According to r²SCAN + spin-orbit coupling, electrons in Hf7ZrO16 in I-4m2 has a thermopower S with 1e+18 carriers/cm³ at 900 K of -752 uV/K, a thermopower S with 1e+19 carriers/cm³ at 900 K of -553 uV/K, a thermopower S with 1e+20 carriers/cm³ at 900 K of -356 uV/K and a thermopower S with 1e+21 carriers/cm³ at 900 K of -166 uV/K.
At the DFT (r2SCAN) level, NaScS₂ in No. 166 shows a total (electronic + ionic) dielectric constant of 14.2.
According to DFT (r2SCAN), YAlO3 in Imma (remark: has imaginary modes) has a min. phonon freq. (imag. as negative) of -127 cm⁻¹, a maximum phonon frequency of 803 cm⁻¹ and a highest LO phonon frequency at Γ of 803 cm⁻¹.
According to DFT (PBEsol), the (210) surface of CoNi in Pnma has a γ_surf of 2.66 J m⁻².
According to r²SCAN+rVV10 with HSE06 band edges, interstitial Li in InBr3 in R-3 (remark: further charges may be stable) has a number of unpaired electrons (q = +1) of 0.00 and a number of unpaired electrons (q = 0) of 1.
At the r²SCAN + spin-orbit coupling level, mobile holes (h⁺) in monazite lanthanum orthophosphate shows a thermopower S with 1e+18 carriers/cm³ at 300 K of 657 uV/K, a thermopower S with 1e+19 carriers/cm³ at 300 K of 460 uV/K, a thermopower S with 1e+20 carriers/cm³ at 300 K of 269 uV/K and a thermopower S with 1e+21 carriers/cm³ at 300 K of 119 uV/K.
At the DFT (r2SCAN) level, Sr₃WN₃ in No. 63 shows a N(E_F) with SOC of 0.35 per eV per atom.
At the DFT (r2SCAN) level, AgCoSe₄ in No. 10 shows a width of the hyperbolic region of 0.00 eV and an average interband contribution to Im(ε) in the 800–2500 nm range of 21.
According to DFT (r2SCAN), Ca2Ag3RuO6 in C2/m has an elastic modulus c44 of 9.8 GPa, an elastic modulus c55 of 12.7 GPa, an elastic modulus c66 of 40.5 GPa, an elastic modulus c15 of 1.7 GPa, an elastic modulus c25 of -1.9 GPa and an elastic modulus c35 of -3.7 GPa.
According to hybrid DFT (HSE06), ilmenite-type ZnGeO3 in R-3 has an enthalpy of formation of -1.64 eV per atom.
According to hybrid DFT (HSE06), a Mg(Ga) center in HgGa₄P₄Se in No. 160 (position 3a, x/a = 0, y/b = 0, z/c = 0.59) has an acceptor ionization energy (0/1−) of 0.05 eV and a (0/1−) CTL below the CBM of 1.58 eV.
At the PET-OMAD-S (machine-learned potential) level, In₂SnTe in No. 122 shows a min. optical phonon freq. at Γ (imag. as negative) of 33.22 cm⁻¹, a mean phonon thermal conductivity κ_ph at a temperature of 300 K of 2.889 W/(m K), a lattice thermal conductivity perpendicular to the c axis at 300 K of 2.971 W/(m K), a c-axis phonon thermal conductivity κ_ph at T = 300 K of 2.725 W/(m K) and a mean phonon thermal conductivity κ_ph at 300 K, excluding phonon-isotope scattering of 2.908 W/(m K).
At the BEEF-vdW level, PtCd₃ in No. 123 shows an atomic volume of 20.6 Å3/atom.
According to hybrid DFT (HSE06), the Ta₂NbWC₂(112̄0) surface in No. 156 (thickness t = 7.7 Å) has a work function φ of 3.56 eV.
At the GW (G₀W₀@HSE06) level, Cd₅MgSTe₅ in No. 25 shows a photon energy at which the absorption coefficient reaches 10 μm⁻¹ of 3.222 eV, a power reflection coefficient at 589 nm of 21.66 %, a real part of the complex refractive index at 589 nm of 2.741, a k (589 nm) of 0.021, a real part of the complex refractive index at 193 nm of 1.911 and a k (193 nm) of 2.029.
According to r²SCAN+rVV10, Cu2CdSnTe2S2 in C2 has a magnetic moment per atom of 0.00 μB per atom.